| Formula | Space group | System | Functional | Result |
|---|---|---|---|---|
| Ba2(C3O3N3)(OCN) | #2 | at 300 K | r2SCAN | a-axis phonon thermal conductivity κph 1.1 W/(m K) |
| FeSeS | #31 | at 300 K | r2SCAN | a-axis phonon thermal conductivity κph 32 W/(m K); lattice thermal conductivity κl in the b direction 23 W/(m K); lattice thermal conductivity along the c axis 24 W/(m K) |
| CaMn(CO3)2 | #148 | at 600 K | r2SCAN+U | a-axis phonon thermal conductivity κph 2.5 W/(m K); lattice thermal conductivity κl in the b direction 2.5 W/(m K); lattice thermal conductivity along the c axis 2.2 W/(m K) |
| Ca2NBr | #166 | at 300 K | r2SCAN | a-axis phonon thermal conductivity κph 6.3 W/(m K); lattice thermal conductivity κl in the b direction 6.3 W/(m K); lattice thermal conductivity along the c axis 3.5 W/(m K) |
| BiGaO3 | #54 | at 600 K | r2SCAN | a-axis phonon thermal conductivity κph 2.3 W/(m K); lattice thermal conductivity κl in the b direction 1.7 W/(m K); lattice thermal conductivity along the c axis 1.2 W/(m K) |
| α-ZnP2O6 | C2/c | at 300 K | r2SCAN | κph 4.2 W/(m K); isotopically pure lattice thermal conductivity 4.2 W/(m K); phonon thermal conductivity for a grain size of 100 nm 3.5 W/(m K); lattice component of thermal diffusivity 1.8 mm²/s; ρc_v 2.32 MJ/(m³ K); heat-capacity-weighted anharmonic linewidth (% of frequency) 2.4 |
| Mg3MoN4 | #12 | at 300 K | r2SCAN | a-axis phonon thermal conductivity κph 20 W/(m K); lattice thermal conductivity κl in the b direction 17 W/(m K); lattice thermal conductivity along the c axis 18 W/(m K) |
| NaBC4O8 | #63 | at 300 K | r2SCAN | lattice thermal conductivity κl in the b direction 2.1 W/(m K) |
| LaOS | #64 | at 300 K | r2SCAN | a-axis phonon thermal conductivity κph 3.6 W/(m K); lattice thermal conductivity κl in the b direction 6.9 W/(m K); lattice thermal conductivity along the c axis 6.9 W/(m K) |
| Y6PdBr10 | #2 | at 600 K | r2SCAN+rVV10 | a-axis phonon thermal conductivity κph 0.58 W/(m K); lattice thermal conductivity κl in the b direction 0.51 W/(m K); lattice thermal conductivity along the c axis 0.48 W/(m K) |
| Sr2Ca(BO3)2 | #12 | at 300 K | r2SCAN | κph 3.0 W/(m K); isotopically pure lattice thermal conductivity 3.1 W/(m K); phonon thermal conductivity for a grain size of 100 nm 2.4 W/(m K); lattice component of thermal diffusivity 1.3 mm²/s; ρc_v 2.29 MJ/(m³ K); heat-capacity-weighted anharmonic linewidth (% of frequency) 3.1 |
| La3ScS6 | Pnnm | at 300 K | r2SCAN | a-axis phonon thermal conductivity κph 1.3 W/(m K); lattice thermal conductivity κl in the b direction 1.4 W/(m K); lattice thermal conductivity along the c axis 3.4 W/(m K) |